First-principles data

tetragonal W$_{2}$Al (I4/mmm, No. 139) was studied in r2SCAN meta-GGA, where its volumetric mass density equals 14.05 g/cm3, its energy relative to competing phases equals 117 meV/atom, its cohesive energy equals 6.49 eV/atom and its electronic DOS g(E$_{F}$) equals 0.74 per eV per atom. rhombohedral SrBi$_{2}$HfO$_{6}$ (R3, No. 146) was studied in r2SCAN meta-GGA (remark: elastically unstable), where its volumetric mass density equals 8.23 g/cm3. Within r2SCAN meta-GGA, Rh4Ga13 (C2/m) is found to have a volumetric mass density of 8.14 g/cm3, an energy relative to competing phases of 58 meV/atom, a cohesive energy of 3.82 eV/atom and an electronic DOS g(E$_{F}$) of 0.26 per eV per atom. tetragonal SrPtAl$_{4}$Ge$_{2}$ (P4/mmm, No. 123) was studied in r2SCAN meta-GGA, where its volumetric mass density equals 5.77 g/cm3, its energy relative to competing phases equals 14 meV/atom and its electronic DOS g(E$_{F}$) equals 0.22 per eV per atom.